intermetallic CrNiRh in P2/m, no. 10 by r2SCAN meta-GGA → conventional cell volume 151.0 Å³, number of formula units Z 4
intermetallic LiAu7 in I4/mmm, no. 139 by r2SCAN meta-GGA → conventional cell volume 271.8 Å³, number of atoms in the cell 16, volume per atom 16.99 Å³
CaAg2Ga in R-3m by DFT-LDA → conventional cell volume (hexagonal axes) 238.5 Å³, number of formula units Z 3, volume per atom 19.88 Å³
intermetallic ZrV4Ru5 in P4/mmm, no. 123 by DFT (PBEsol) → conventional cell volume (10 atoms) 139.4 Å³
Pb3SSe2 in I4/mmm, no. 139 by PET-MAD-S 1.6 (machine-learned potential) → conventional cell volume 343.5 Å³, number of formula units Z 2
intermetallic Zr5Be in R32, no. 155 by PET-OMAD-S (machine-learned potential) → conventional cell volume (hexagonal axes) 365.2 Å³, number of atoms in the cell 18
intermetallic V6WSn in Pm-3, no. 200 by DFT-LDA → conventional cell volume 112.0 Å³, number of atoms in the cell 8
TaSn3S4Se4 in P3m1, no. 156 by rVV10 → conventional cell volume 286.8 Å³, number of atoms in the cell 12, volume per atom 23.90 Å³
iron aluminum silicide (Fe5AlSi4) in P4/mmm, no. 123 by r2SCAN meta-GGA → conventional cell volume (10 atoms) 103.6 Å³, volume per atom 10.36 Å³
intermetallic Sc2Ni2Pb in Immm, no. 71 by vdW-DF2 → conventional cell volume (10 atoms) 192.8 Å³, volume per atom 19.28 Å³
MgIn2GeN4 in I-42m, no. 121 by PET-MAD-S 1.6+D3(BJ) (machine-learned potential) → conventional cell volume 216.1 Å³, number of formula units Z 2
calcium lead tin selenide (Ca2PbSnSe4) in Cmmm, no. 65 by r2SCAN+rVV10 → conventional cell volume 432.3 Å³, number of formula units Z 2, volume per atom 27.02 Å³
calcium monoselenide (CaSe) in R-3m, no. 166 by r2SCAN+D3(BJ) → conventional cell volume (hexagonal axes) 448.5 Å³, number of atoms in the cell 12
sodium lithium magnesium telluride (NaLiMgTe2) in P3m1, no. 156 by vdW-DF2 → conventional cell volume 151.2 Å³, number of formula units Z 1, volume per atom 30.23 Å³
Cd3AsSb in Cmme, no. 67 by PET-MAD-S 1.6 (machine-learned potential) → conventional cell volume (Z = 4) 558.4 Å³
lithium scandium sulfide (LiScS2) in I4_1/amd, no. 141 by DFT (PBEsol) → conventional cell volume (16 atoms) 274.9 Å³, volume per atom 17.18 Å³